First-principles data

CaAl₂HfO₆ (R32, #155) | GGA-PBEsol | unit cell volume (hexagonal axes, Z = 3) 295.1 Å³ | volume per atom 9.835 Å³
HfWO5 (Pmn21) | PET-OMat-S (machine-learned potential) | volume of the unit cell 204.3 Å³ | number of atoms in the cell 14
Cs₃Mg₂HgF₉ (P3̄m1, #164) | r²SCAN | unit cell volume (Z = 1) 238.9 Å³
carbon (Cmcm, #63) | LCBOP (force field) | volume of the conventional unit cell (24 atoms) 148.9 Å³